- Pb6Te2SSe3 (Cm): PBE cell volume 783.8 Å³, number of atoms in the cell 24
- AsNbPTa (Pc): MACE-MPA-0 (machine-learned potential) volume of the unit cell 132.0 Å³, number of formula units Z 2, volume per atom 16.50 Å³
- Hf2PbPt (P4/mmm): LDA unit-cell volume 76.12 Å³, number of atoms in the cell 4
- BiSbI6 (R3): PET-MAD-S 1.6+D3(BJ) (machine-learned potential) unit cell volume (hexagonal axes) 997.2 Å³, number of atoms in the cell 24
- Y2IrAu (Fm-3m): r2SCAN unit cell volume 342.2 Å³, number of atoms in the cell 16, volume per atom 21.39 Å³
- Ca5GaGe2 (I4/mcm): r2SCAN cell volume (Z = 4) 899.5 Å³, volume per atom 28.11 Å³
- Au2PbSnTe4 (I-4): PBEsol volume of the unit cell (16 atoms) 561.0 Å³
- C4LaSr (P2/c): r2SCAN volume of the conventional unit cell (12 atoms) 216.4 Å³
- AlBBaO4 (P21/c): r2SCAN unit cell volume 355.6 Å³, number of formula units Z 4, volume per atom 12.70 Å³
- InNi2Pd (P4/mmm): HSE06 (remark: doubtful: it relaxed to a cell whose proportions differ from the given one's by over 8%) volume of the unit cell 58.83 Å³, number of atoms in the cell 4
- Ag2W3O9 (P-3m1): PET-OMAD-S (machine-learned potential) conventional cell volume (14 atoms) 173.3 Å³, volume per atom 12.38 Å³
- Ga4Se5S (Cm): HSE06+D3(BJ) conventional cell volume 435.3 Å³, number of atoms in the cell 20
- rock-salt GaAs (Fm-3m): PBEsol unit-cell volume (8 atoms) 149.5 Å³
- YAuTi2O6 (Pmn21): r2SCAN volume of the unit cell (20 atoms) 238.6 Å³
- AlCo8Ir4TaTi2 (Fmm2): MACE-MPA-0 (machine-learned potential) volume of the unit cell 818.6 Å³, number of atoms in the cell 64
- Al2GaZr (I4/mmm): vdW-DF3-opt1 unit-cell volume (8 atoms) 138.5 Å³, volume per atom 17.31 Å³
- LiPd4O5 (P2/m): r2SCAN unit-cell volume 236.6 Å³, number of formula units Z 2
- Pt2Sn3 (R-3c): PBEsol unit cell volume (hexagonal axes) 677.2 Å³, number of atoms in the cell 30
- Mg2S7Zn5 (R3m): HISS unit cell volume (hexagonal axes, Z = 3) 856.2 Å³
- Ca3InO (Pm-3m): MACE-MPA-0 (machine-learned potential) conventional cell volume 118.4 Å³, number of formula units Z 1
- Li2S2ScSe2Y (P2/m): r2SCAN+D3(BJ)-ATM cell volume V (Z = 1) 161.5 Å³, volume per atom 20.19 Å³
- As3BiPd4 (Imm2): PET-MAD-S 1.6 (machine-learned potential) unit cell volume (Z = 2) 294.8 Å³, volume per atom 18.42 Å³
- calcium digermanide (I4/mmm): MACE-MPA-0 (machine-learned potential) unit-cell volume 150.2 Å³, number of atoms in the cell 6
- In6SrZn4 (P-6m2): OFR2 cell volume V (Z = 1) 246.1 Å³
- ZnTl2SiSe4 (I-42m): r2SCAN unit cell volume 420.7 Å³, number of atoms in the cell 16, volume per atom 26.30 Å³
- Pb5Se4Te (P-6m2): PBEsol volume of the unit cell 727.1 Å³, number of formula units Z 2
- PrOBr (P4/nmm): r2SCAN+rVV10 unit cell volume 124.3 Å³, number of formula units Z 2, volume per atom 20.71 Å³
- Mg2ZnCoF8 (P-1): PBEsol conventional cell volume 135.4 Å³, number of atoms in the cell 12
- Cu2Sc2Sn (P4/mbm): PET-MAD-S 1.6 (machine-learned potential) volume of the unit cell 179.2 Å³, number of atoms in the cell 10
- BMg2Pt6 (P4/mmm): r2SCAN cell volume (9 atoms) 133.2 Å³
- O6TeW (R-3): r2SCAN unit-cell volume (hexagonal axes, 24 atoms) 291.9 Å³, volume per atom 12.16 Å³
- Cu4O3S (I-42m): r2SCAN+D4 conventional cell volume 194.8 Å³, number of atoms in the cell 16, volume per atom 12.18 Å³